First-principles data

formula, symmetry, functional, volume of the unit cell [Å³], number of atoms in the cell
Sn2TaO2F5, P-1, r²SCAN+rVV10, 307.8, 20